compound; symmetry; theory; result
BaSb2Te4; Cmcm, No. 63; r2SCAN+rVV10; "electron density of states mass 0.31 m_e; effective density of conduction states at 300 K 4.3e+18 per cm³; distance to the next conduction band 0.00 eV; hole mass 0.40 m_e; hole density of states mass 0.73 m_e; effective density of valence states at 300 K 1.6e+19 per cm³"
Ba3MnNpS6; R-3c, No. 167; r2SCAN+rVV10; "electron density of states mass 12 m_e; effective density of conduction states at 300 K 1e+21 per cm³; distance to the next conduction band of its spin 0.00 eV; hole mass 2.8 m_e; hole density of states mass 5.0 m_e; effective density of valence states at 300 K 2.8e+20 per cm³"
SrIn2Se2S2; Cccm, No. 66; r2SCAN+rVV10; "electron density of states mass 0.30 m_e; effective density of conduction states at 300 K 4.1e+18 per cm³; distance to the next conduction band 0.76 eV; hole mass 0.93 m_e; hole density of states mass 1.8 m_e; effective density of valence states at 300 K 6.2e+19 per cm³"
K5H3S5O14; C2/m, No. 12; r2SCAN; "electron density of states mass 6.4 m_e; effective density of conduction states at 300 K 4.1e+20 per cm³; distance to the next conduction band 0.03 eV; hole density of states mass 19 m_e; effective density of valence states at 300 K 2.1e+21 per cm³; distance to the next valence band 0.00 eV"
C6H14ClNO6; P21; r2SCAN+rVV10; "electron density of states mass 11 m_e; effective density of conduction states at 300 K 8.7e+20 per cm³; distance to the next conduction band 0.00 eV; hole mass 22 m_e; hole density of states mass 13 m_e; effective density of valence states at 300 K 1.2e+21 per cm³"
Ba2CrCl6; P2_1/c, No. 14; r2SCAN+U+rVV10; "electron density of states mass 7.9 m_e; effective density of conduction states at 300 K 5.6e+20 per cm³; distance to the next conduction band of its spin 0.00 eV; distance to the conduction bottom of the other spin 1.63 eV; hole mass 34 m_e; hole density of states mass 8.3 m_e"
InSnTe3; P-31m, No. 162; r2SCAN+rVV10; "electron density of states mass 0.27 m_e; effective density of conduction states at 300 K 3.5e+18 per cm³; distance to the next conduction band 0.00 eV; hole mass 0.73 m_e; hole density of states mass 3.4 m_e; effective density of valence states at 300 K 1.6e+20 per cm³"
K2Co2PdSe4; Fmmm, No. 69; r2SCAN; "electron density of states mass 1.6 m_e; effective density of conduction states at 300 K 5e+19 per cm³; distance to the next conduction band of its spin 0.58 eV; hole mass 4.0 m_e; hole density of states mass 7.1 m_e; effective density of valence states at 300 K 4.7e+20 per cm³"
ThV2O7·2H2O; P-1, No. 2; r2SCAN; "electron density of states mass 7.8 m_e; effective density of conduction states at 300 K 5.5e+20 per cm³; distance to the next conduction band 0.01 eV; hole mass 4.4 m_e; hole density of states mass 5.9 m_e; effective density of valence states at 300 K 3.6e+20 per cm³"
Na8GeSi6O18; R-3m; r2SCAN; "electron density of states mass 0.48 m_e; effective density of conduction states at 300 K 8.4e+18 per cm³; distance to the next conduction band 1.19 eV; hole mass 9.6 m_e; hole density of states mass 18 m_e; effective density of valence states at 300 K 1.9e+21 per cm³"
Cs4CeY3Se8; R-3m, No. 166; r2SCAN+rVV10; "electron density of states mass 0.91 m_e; effective density of conduction states at 300 K 2.2e+19 per cm³; distance to the next conduction band of its spin 0.00 eV; distance to the conduction bottom of the other spin 0.03 eV; hole density of states mass 16 m_e; effective density of valence states at 300 K 1.6e+21 per cm³"
betaII-lithium cobalt silicate; -; r2SCAN+U; "electron density of states mass 17 m_e; effective density of conduction states at 300 K 1.8e+21 per cm³; distance to the next conduction band of its spin 0.00 eV; hole mass 15 m_e; hole density of states mass 12 m_e; effective density of valence states at 300 K 1.1e+21 per cm³"